Ba2InZrO6 (P4/mmm) was studied in r2SCAN, where its spectral width of the indefinite-permittivity range equals 0.00 eV and its mean imaginary part of the interband dielectric function from 800 to 2500 nm equals 3.2.
PdPtIn2 (P4/mmm) was studied in r2SCAN, where its spectral width of the indefinite-permittivity range equals 0.00 eV and its mean imaginary part of the interband dielectric function from 800 to 2500 nm equals 8.5.
ScMnRu (Imma) was studied in r2SCAN, where its spectral width of the indefinite-permittivity range equals 0.00 eV and its mean imaginary part of the interband dielectric function from 800 to 2500 nm equals 42.
Y8GeSe3S3 (R-3m) was studied in r2SCAN, where its spectral width of the indefinite-permittivity range equals 0.00 eV and its mean imaginary part of the interband dielectric function from 800 to 2500 nm equals 23.
LaAg4 (I4/mmm) was studied in r2SCAN, where its spectral width of the indefinite-permittivity range equals 0.00 eV and its mean imaginary part of the interband dielectric function from 800 to 2500 nm equals 31.
Within r2SCAN, Mg2NiCuGa4 (Amm2) is found to have a spectral width of the indefinite-permittivity range of 0.00 eV and a mean imaginary part of the interband dielectric function from 800 to 2500 nm of 40.
AuGaAl (P42/mmc) was studied in r2SCAN, where its spectral width of the indefinite-permittivity range equals 0.00 eV and its mean imaginary part of the interband dielectric function from 800 to 2500 nm equals 12.
Within r2SCAN, CaMgCu (Cmcm) is found to have a spectral width of the indefinite-permittivity range of 0.00 eV and a mean imaginary part of the interband dielectric function from 800 to 2500 nm of 34.
Within r2SCAN, La2Pd2Pt6P (Amm2) is found to have a spectral width of the indefinite-permittivity range of 0.00 eV and a mean imaginary part of the interband dielectric function from 800 to 2500 nm of 39.
Within r2SCAN+rVV10, SrCuBiSb (P4/nmm) is found to have a spectral width of the indefinite-permittivity range of 0.71 eV and a mean imaginary part of the interband dielectric function from 800 to 2500 nm of 14.
Within r2SCAN, BaMg2Au2Ga2 (R-3m) is found to have a spectral width of the indefinite-permittivity range of 0.00 eV and a mean imaginary part of the interband dielectric function from 800 to 2500 nm of 25.
Sc4RuRh (P4/mmm) was studied in r2SCAN, where its spectral width of the indefinite-permittivity range equals 0.00 eV and its mean imaginary part of the interband dielectric function from 800 to 2500 nm equals 35.